DFT results

According to r²SCAN+rVV10, ZnAl2SnO6 in P-3m1, #164 has a volume of the unit cell of 110.7 Å³, a number of atoms in the cell of 10 and a volume per atom of 11.07 Å³.
At the r2SCAN level, URuB4 in Cmmm, #65 shows a unit cell volume (24 atoms) of 240.1 Å³.
At the LDA level, cesium lithium tungstate in I-4, #82 shows a cell volume (14 atoms) of 255.5 Å³.
According to rev-vdW-DF2, CoCuW2P4 in P-3m1 has a volume of the unit cell (8 atoms) of 110.5 Å³.
At the HSE06+D3 level, Sc2CF2 in R-3m, #166 shows a unit cell volume (hexagonal axes) of 199.0 Å³ and a number of formula units Z of 3.
At the revTPSS level, Cu2RuBr5 in Cm, #8 shows a volume of the conventional unit cell of 389.6 Å³ and a number of atoms in the cell of 16.
According to r2SCAN, Na3NdO3 in Imma, #74 has a volume of the unit cell of 443.0 Å³, a number of atoms in the cell of 28 and a volume per atom of 15.82 Å³.
According to WC, Ga2Se3 in I41md has a cell volume of 554.8 Å³ and a number of formula units Z of 4.
According to r2SCAN, La6Ni3Sn14 in Pmm2, #25 has a unit cell volume of 592.2 Å³, a number of formula units Z of 1 and a volume per atom of 25.75 Å³.
At the GFN1-xTB (tight binding) level, Ti2AlO4 in Fd-3m, #227 shows a volume of the conventional unit cell of 525.0 Å³, a number of atoms in the cell of 56 and a volume per atom of 9.375 Å³.
At the rev-vdW-DF2 level, AlPSnS in P3m1, #156 shows a cell volume V of 97.56 Å³ and a number of formula units Z of 1.
At the vdW-DF3-opt1 level, HfAgGa2 in P4/mmm, #123 shows a unit cell volume (4 atoms) of 67.67 Å³.
According to PET-OMat-S (machine-learned potential), GeSi3 in P3m1, #156 has a volume of the unit cell of 84.59 Å³ and a number of formula units Z of 1.
At the WC level, Pb2SSe in P-4m2, #115 shows a unit cell volume of 294.6 Å³ and a number of formula units Z of 2.
At the PET-OMat-S (machine-learned potential) level, SiSn in R-3m, #166 shows a cell volume (hexagonal axes) of 331.2 Å³ and a number of formula units Z of 6.
At the r2SCAN level, LiPd2Pb in Fm-3m, #225 shows a volume of the unit cell of 266.1 Å³, a number of formula units Z of 4 and a volume per atom of 16.63 Å³.
According to rigid-ion Morse (force field), BaSrZr2O6 in Amm2, #38 (remark: doubtful) has a conventional cell volume of 291.6 Å³ and a number of atoms in the cell of 20.
According to rVV10, VNi2Te6 in C2/m, #12 has a unit cell volume of 470.1 Å³ and a number of formula units Z of 2.
According to PBEsol, CdHgSeTe in Cm, #8 has a cell volume (16 atoms) of 504.4 Å³ and a volume per atom of 31.53 Å³.
At the r2SCAN level, K2Na2PbO4 in C2/m, #12 shows a volume of the conventional unit cell of 304.3 Å³ and a number of atoms in the cell of 18.
At the r²SCAN+rVV10 level, C22H4F10N4O2 in P-1, #2 shows a conventional cell volume (42 atoms) of 439.7 Å³.
According to r2SCAN, ZrTiCuAs in P4/nmm, #129 has a volume of the unit cell (Z = 2) of 136.0 Å³.
At the BLYP level, BaAg2SiTe3Se in Cm, #8 (remark: doubtful: it relaxed to a cell whose proportions differ from the given one's by over 8%) shows a cell volume V of 556.2 Å³ and a number of atoms in the cell of 16.
At the r2SCAN level, alpha-yttrium disilicate in P-1, #2 shows a unit-cell volume (44 atoms) of 524.0 Å³ and a volume per atom of 11.91 Å³.
At the r2SCAN level, Al3B2P3As2 in R3m, #160 shows a volume of the unit cell (hexagonal axes, Z = 3) of 534.6 Å³.
At the PET-MAD-S 1.6 (machine-learned potential) level, NbWMoSi6 in Fmm2, #42 shows a conventional cell volume (Z = 4) of 492.2 Å³ and a volume per atom of 13.67 Å³.
At the HSE06 level, Rb2ZnGeSe4 in P4_2/mcm, #132 shows a volume of the unit cell of 442.0 Å³ and a number of formula units Z of 2.
At the PET-MAD-S 1.6 (machine-learned potential) level, TaVSe5 in P-1, #2 shows a unit cell volume (Z = 2) of 308.9 Å³ and a volume per atom of 22.06 Å³.
At the r²SCAN+U level, Ba2Cu(AsO4)2 in P-1, #2 shows a conventional cell volume (Z = 1) of 198.9 Å³ and a volume per atom of 15.30 Å³.
According to MACE-MPA-0 (machine-learned potential), Ba5TaNb3O15 in P3m1, #156 has a unit-cell volume (Z = 1) of 360.7 Å³.
According to LDA, h-gallium telluride has a cell volume (Z = 4) of 234.8 Å³.
According to r2SCAN, Gd3CoAl3Ge2 in P-62m, #189 has a cell volume of 176.4 Å³ and a number of formula units Z of 1.